Simulation summary

compound; symmetry; functional; remark; result
BaAg2Ge2; I4/mmm; r2SCAN; -; net magnetic moment 0.00 μB/formula unit
Y3Au3Sb4; I-43d; r2SCAN; -; total spin moment 0.00 μB/formula unit
PuOI; P4/nmm; r2SCAN+D3(BJ); other calculations of this phase find no net moment; total spin moment 5.00 μB/formula unit
EuB6; Pm-3m; HSE06; -; M_tot per f.u. 6.96 μ_B
Cr6NiPt; Pm-3; r2SCAN; -; net moment per formula unit 0.00 μB
NaV5Se8; Cm; r2SCAN; -; magnetic moment per formula unit 10.00 μB
TbPtC2; Amm2; PBEsol+U; another spin order may be lower; net moment per formula unit 6.14 μB
Ge3Se4; P-1; r2SCAN+rVV10; -; net magnetic moment 0.00 μB per formula unit
LaBi2O4Cl; P4/mmm; r2SCAN+rVV10; -; net magnetic moment 0.00 μB/formula unit
PuAu5; P6/mmm; r2SCAN; another spin order may be lower; magnetic moment 5.78 μB/formula unit
Ba3ZnV2O9; P-3m1; r2SCAN; -; total magnetic moment 0.00 μB per formula unit
Hf2Fe7; C2/m; r2SCAN+rVV10; -; net magnetic moment 15.55 μB/formula unit
ZnIn2SnP4; I-42m; r2SCAN+rVV10; -; magnetic moment 0.00 μB/formula unit
perovskite NdTiO2N; -; r2SCAN; 4f moments left out; magnetic moment 0.00 μB/formula unit
Pb2ThO4; I4/mmm; HSE06; -; M_tot per f.u. 0.00 μ_B
TiV4Si3; I4/mcm; PBE; -; magnetic moment 0.00 μB/formula unit
hexagonal LuMnO3; P6_3cm; vdW-DF-cx; -; total magnetic moment per formula unit 1.33 μB
Zr3InN; P-1; r2SCAN; -; net moment per formula unit 0.5 μB
RbOsF6; R-3m; MS-B86bl; other calculations of this phase find no net moment; total spin moment 3.00 μB per formula unit
MnCoB2; P2_1/m; PBEsol; other calculations of this phase find no net moment; net magnetic moment 1.86 μB/formula unit
FePd5Zn2; Pbam; r2SCAN; -; net magnetic moment 0.00 μB/formula unit
K3NiO2; P4_2/mnm; r2SCAN; -; net magnetic moment 1.00 μB per formula unit
TbMoSi; P4/nmm; r2SCAN; "4f moments left out; the magnetic order is undecided"; net magnetic moment 0.38 μB/formula unit
Mn4Fe3Al; C2/m; r2SCAN; -; magnetic moment 0.00 μB/formula unit